| Formula | Space group | Method | Remark | ΔEf [eV/atom] | expt. |
|---|---|---|---|---|---|
| ThCr2Si2-type KNi2Se2 | - | r2SCAN | - | -0.63 | - |
| Nb2Se3 | C2/m | r²SCAN+rVV10 | - | -0.95 | - |
| W3O8 | P2_1, #4 | r²SCAN+U | - | -2.07 | W3O8 (monoclinic): formation enthalpy = -2274 kJ/mol (298 K) |
| Cs2NaCoH6 | P-3m1, #164 | r2SCAN | - | -0.30 | - |
| YSc3Sb4 | Cmmm, #65 | r²SCAN+rVV10 | - | -1.19 | - |
| Fe13Ge2 | P-1, #2 | r2SCAN | - | -0.04 | - |
| Fr2PuO2Cl4 | C2/m, #12 | r²SCAN+rVV10 | - | -2.35 | - |
| delta′-NbN | P6_3/mmc, #194 | r²SCAN+SOC | doubtful: it includes the strain energy of another functional's geometry | -1.36 | NbN (phase not stated): formation enthalpy = -235.9 kJ/mol (298 K) |
| Zr2Pt2Se7Te | P3m1, #156 | LDA | doubtful: it includes the strain energy of another functional's geometry | -0.84 | - |
| Mn2TaS4 | C2/m, #12 | TM | doubtful: it includes the strain energy of another functional's geometry | -0.77 | - |
| HfNiGeSi | P4/nmm | MACE-MPA-0 (machine-learned potential) | - | -0.61 | - |
| Fr2Hg3I8 | Cm, #8 | r²SCAN+rVV10 | - | -0.78 | - |